With GGA-PBEsol, we obtain for PdOsLa2 [No. 38] (remark: doubtful: it relaxed to a cell whose proportions differ from the given one's by over 8%) a cell volume V (Z = 2) of 187.1 Å³ and a volume per atom of 23.39 Å³. With r²SCAN, we obtain for Ni2Mg2H5 [No. 123] a cell volume V of 70.65 Å³ and a number of atoms in the cell of 9. Calculations on AlGa3In2P6 [No. 8] with r²SCAN yield a cell volume V of 490.7 Å³ and a number of atoms in the cell of 24. With r²SCAN, we obtain for Li3Bi [P63/mmc] a cell volume V of 166.4 Å³, a number of atoms in the cell of 8 and a volume per atom of 20.80 Å³. Calculations on SiGe7 [No. 215] with DFT-LDA yield a cell volume V of 177.7 Å³ and a number of formula units Z of 1. Calculations on CuCrF5 [P-1] with r2SCAN+U yield a cell volume V (7 atoms) of 85.47 Å³ and a volume per atom of 12.21 Å³. With MACE-MPA-0 (machine-learned potential), we obtain for TiScY2O6 [No. 87] a cell volume V (Z = 2) of 241.6 Å³ and a volume per atom of 12.08 Å³. With r²SCAN, we obtain for MgRh2Li [No. 225] a cell volume V of 218.2 Å³, a number of formula units Z of 4 and a volume per atom of 13.64 Å³.